r2SCAN+rVV10 run on TlHg3O2F3 (space group Cmc21) finished: E_form = -1.17 eV atom⁻¹
r2SCAN+rVV10 run on ordered Cs0.2Li0.8Cl (space group Cmc21) finished: E_form = -2.10 eV atom⁻¹
r2SCAN+rVV10 run on CaSb2S4 (space group R-3m) finished: E_form = -0.85 eV atom⁻¹
r2SCAN+rVV10 run on K2CuAs (space group Cmcm) finished: E_form = -0.45 eV atom⁻¹
DFT (PBE) run on Sc2AlC2 (space group I4/mmm) finished: E_form = -0.49 eV atom⁻¹
r2SCAN meta-GGA run on TiVAs2 (space group P-3m1), no spin finished: E_form = -0.75 eV atom⁻¹
PET-OMAD-S (machine-learned potential) run on HfMoN2 (space group P-6m2) finished: E_form = -1.08 eV atom⁻¹
r2SCAN meta-GGA run on MgGa2 (space group Fd-3m) finished: E_form = -0.04 eV atom⁻¹; vs experiment: MgGa2 (phase not stated): formation enthalpy = -27.72 kJ/mol (derived from measured fusion and liquid mixing enthalpies, fusion and mixing calorimetry)